{"formula": "K₂ZnTe₂", "sg": "Ibam", "case": "conduction-band electrons", "xc": "HSE06 + spin-orbit coupling", "Seebeck coefficient S at T = 900 K and doping concentration 1e+18 cm⁻³ [μV K⁻¹]": -656, "Seebeck coefficient S at T = 900 K and doping concentration 1e+19 cm⁻³ [μV K⁻¹]": -458, "Seebeck coefficient S at T = 900 K and doping concentration 1e+20 cm⁻³ [μV K⁻¹]": -266, "Seebeck coefficient S at T = 900 K and doping concentration 1e+21 cm⁻³ [μV K⁻¹]": -111}